First-principles data

Crystal  Symmetry  Theory  Remark  Result
rhodium iridium vanadium oxide RhIr2V3O12  Imm2, orthorhombic  r²SCAN+U  -  net magnetic moment μ 0.00 Bohr magnetons per atom
intermetallic ScMgAl2  I4/mmm, tetragonal  r²SCAN+rVV10  -  modulus of rigidity 53 GPa; Young's modulus 129 GPa
intermetallic MoAl5  P6322, hexagonal  r²SCAN  without LO-TO splitting  ω_max(Γ) 420 1/cm
barium chromium niobium oxide Ba2CrNbO6  Fm-3m, cubic  MACE-MPA-0 (machine-learned potential)  not the ground state  polycrystalline P-wave velocity 6.459 km/s; transverse sound velocity vt of the polycrystalline aggregate 3.650 km/s; Debye temperature ΘD from the average sound velocity 505.6 K